Calculated properties

Formula	Space group	Theory	Remark	Result
CaPdZn	Imma	HSE06	-	volume of the conventional unit cell 233.4 Å³; number of formula units Z 4
Cs2KSbBr6	Fm-3m, no. 225	r2SCAN+rVV10	-	volume of the conventional unit cell 1584 Å³; number of formula units Z 4; volume per atom 39.60 Å³
CrMnP	P4/nmm, no. 129	PBE	-	volume of the conventional unit cell (6 atoms) 70.32 Å³; volume per atom 11.72 Å³
Ir5Ga4Al	P4/mmm	r²SCAN	-	volume of the conventional unit cell 137.7 Å³; number of formula units Z 1
SrAs	P-62m, no. 189	HSEsol	-	volume of the conventional unit cell 360.1 Å³; number of formula units Z 6
W4NbMoGe4Si8	Amm2, no. 38	rSCAN	-	volume of the conventional unit cell 508.7 Å³; number of atoms in the cell 36; volume per atom 14.13 Å³
TaPt	Pmma, no. 51	EAM (force field)	doubtful: it relaxed to a cell whose proportions differ from the given one's by over 8%	volume of the conventional unit cell (Z = 6) 199.5 Å³; volume per atom 16.63 Å³
CrGa4	Im-3m	SevenNet-0 (machine-learned potential)	-	volume of the conventional unit cell (Z = 2) 182.1 Å³
RuRhGa2	P4/mmm, no. 123	BEEF-vdW	-	volume of the conventional unit cell (4 atoms) 56.02 Å³
ThRh3	Pm-3m	revTPSS	-	volume of the conventional unit cell (Z = 1) 67.68 Å³; volume per atom 16.92 Å³
A15 Cr3Ir	-	vdW-DF2	-	volume of the conventional unit cell (8 atoms) 109.2 Å³
AgCuAl2Te4	I-42m, no. 121	HSE06	-	volume of the conventional unit cell (Z = 2) 465.7 Å³; volume per atom 29.10 Å³
L10 PdCu	P4/mmm	LDA	-	volume of the conventional unit cell 25.16 Å³; number of formula units Z 1; volume per atom 12.58 Å³
Zr6RuC	P-1, no. 2	MACE-MPA-0 (machine-learned potential)	-	volume of the conventional unit cell 155.1 Å³; number of formula units Z 1
ordered In0.6Al0.4As0.2Sb0.8	R3m, no. 160	vdW-DF2	-	volume of the conventional unit cell (hexagonal axes, 30 atoms) 1057 Å³
GaBO2S	Ima2, no. 46	PBEsol	-	volume of the conventional unit cell (Z = 4) 266.8 Å³